Computed values

| Crystal | Symmetry | Method | Result |
|---|---|---|---|
| Co2HfSi2 | I4/mmm, tetragonal | DFT-r2SCAN | cell volume V 131.6 Å³; number of formula units Z 2; volume per atom 13.16 Å³ |
| MnRuAl2 | Fm-3m, cubic | DFT-r2SCAN | cell volume V (Z = 4) 217.3 Å³ |